Within DFT (r2SCAN), Ba2SrIn3 (Cmmm) is found to have an unscreened intraband plasma energy of 3.94 eV, a smallest principal value of unscreened ħω_p of 3.07 eV, an energy of the lowest plasmon mode of 9.38 eV, a Q_LSP (−ε′/ε″) at 633 nm of 0.38, a fraction of incident sunlight absorbed by an opaque specimen of 37 % and a daylight transmittance of a 10 nm film of 31 %.
BiAuSrBa (F-43m, cubic) was studied in PET-MAD-S 1.6 (machine-learned potential), where its lowest zone-center optical phonon frequency (negative if imaginary) equals 40.13 cm⁻¹.